{"compound": "trigonal SrAl2Si2", "space_group": "P-3m1", "system": "(10-11) facet", "method": "r2SCAN meta-GGA", "surface energy [J/m²]": 0.62}
{"compound": "wurtzite gallium mononitride", "system": "(11-20) biaxial strain, ε = +3%", "method": "Stillinger-Weber (force field)", "lowest optical phonon at the zone centre (negative if imaginary) [cm⁻¹]": 169.1}
{"compound": "tetragonal BaTl2In2", "space_group": "I4/mmm", "method": "r2SCAN meta-GGA", "volume [Å³ per atom]": 31.8}
{"compound": "CoThI5Br", "space_group": "P-1", "method": "r²SCAN+U", "density [g/cm³]": 4.95, "energy above competing phases [meV/atom]": 27}
{"compound": "tetragonal Ti2HfC2N", "space_group": "I4mm", "method": "r2SCAN meta-GGA", "lowest optical phonon at the zone centre (negative if imaginary) [cm⁻¹]": 181.9}
{"compound": "orthorhombic SrCuSn2", "space_group": "Cmcm", "method": "r2SCAN meta-GGA", "width of the hyperbolic range of photon energy [eV]": 0.00, "chroma C*": 4, "lightness L*": 76, "redness a*": -1, "yellowness b*": 4, "least plasma energy over polarisations [eV]": 2.44}
{"compound": "orthorhombic LiCuZrS3", "space_group": "Cmcm", "method": "r²SCAN+rVV10", "lowest optical vibration at Γ [cm⁻¹]": -73, "highest vibration at Γ, with the longitudinal shift [cm⁻¹]": 355}
{"compound": "tetragonal Al2Cu", "space_group": "I4/mmm", "system": "at 12 GPa", "measured": "Al2Cu (θ', I4/mmm) at ambient pressure: a = 4.04, c = 5.8 Å (metastable precipitate in Al matrix); Al2Cu (khatyrkite, I4/mcm) at ambient pressure: density = 4.42 g/cm³ (calculated from X-ray cell, natural crystal with minor Zn)", "method": "DFT (PBEsol)", "lattice constant a [Å]": 2.680, "lattice constant c [Å]": 10.86, "density [g/cm³]": 5.001, "mean distance to the nearest neighbour [Å]": 2.540, "shortest distance from Al to its first shell of neighbours [Å]": 2.540, "longest distance from Al to its first shell of neighbours [Å]": 2.791}
{"compound": "HfIrPtSn", "space_group": "P63/mmc", "method": "r2SCAN meta-GGA", "volume [Å³ per atom]": 18.1}
{"compound": "antifluorite dilithium sulfide", "space_group": "Fm-3m", "system": "(110) biaxial strain, ε = -1.5%", "method": "DFT (PBEsol)", "lowest optical phonon at the zone centre (negative if imaginary) [cm⁻¹]": 339.3}
{"compound": "hexagonal CaAuP", "space_group": "P6_3/mmc", "method": "r2SCAN meta-GGA", "density [g/cm³]": 7.13, "cohesive energy [eV/atom]": 3.98, "states at Fermi level [per eV per atom]": 0.05}
{"compound": "monoclinic RbLiFe2O4", "space_group": "P2_1", "method": "r2SCAN meta-GGA", "density [g/cm³]": 3.67, "energy above competing phases [meV/atom]": 47, "cohesive energy [eV/atom]": 4.69}
{"compound": "YGaPb", "space_group": "F-43m", "method": "DFT (PBEsol)", "lowest optical phonon at the zone centre (negative if imaginary) [cm⁻¹]": 102.1}
{"compound": "body-centered cubic elemental potassium", "system": "(110) biaxial strain, ε = -1.6%", "measured": "unstrained K (Im-3m): resistivity = 7.39 μΩ cm (polycrystal, 298 K)", "method": "DFT (PBEsol)", "phonon-limited resistivity at 300 K [μΩ cm]": 5.3}
{"compound": "monoclinic Na4CuAuAs2", "space_group": "C2/m", "method": "HSE06 hybrid DFT", "calculated band gap [eV]": 1.08}
{"compound": "triclinic Sb2C6AsF9", "space_group": "P1", "method": "r²SCAN+rVV10", "shear modulus [GPa]": 31, "Young's modulus [GPa]": 76}